YC6 [Pm-3m]; r²SCAN (remark: doubtful); unit cell volume: 67.01 Å³; number of formula units Z: 1; volume per atom: 9.573 Å³
BaSe3 [P-421m]; r²SCAN+rVV10; unit cell volume: 225.4 Å³; number of formula units Z: 2; volume per atom: 28.17 Å³
ordered Cs0.875K0.125F [Fm-3m]; PET-MAD-S 1.6+D3(BJ) (machine-learned potential); cell volume V: 1650 Å³; number of atoms in the cell: 64
Er3Ni2Al2Si2 [Amm2]; r²SCAN; volume of the conventional unit cell: 337.7 Å³; number of formula units Z: 2
CaAu2Zn10 [Fmmm]; r²SCAN; unit-cell volume (Z = 4): 845.5 Å³
RhAl [P213]; HSE06; unit cell volume (8 atoms): 108.9 Å³
VCo2PtSi2 [P21/m]; SCAN; cell volume V: 142.0 Å³; number of formula units Z: 2; volume per atom: 11.83 Å³
FeCoPt [Pnma]; PET-OMat-S (machine-learned potential); unit cell volume (Z = 4): 144.9 Å³; volume per atom: 12.07 Å³